DFT results

| crystal | symmetry | system | functional | third- to second-order force ratio F_3/F_2 in percent at classical thermal displacements | 4ph percentage of the scattering rate of heat-carrying modes | percentage contribution of tunneling to thermal conductivity |
|---|---|---|---|---|---|---|
| delafossite CuO₂Rh | - | 300 K | r²SCAN | 15 | 19 | 0.00 |
| ScSe₃Si | R3̄, no. 148 | 600 K | r2SCAN+rVV10 | 24 | 9 | 5 |
| Mg₂O₄Zr | C2/m, no. 12 | 600 K | r²SCAN | 21 | 18 | 10 |
| GeAs (germanium arsenide) | R3m, no. 160 | 300 K | r2SCAN+rVV10 | 15 | 10 | 0.00 |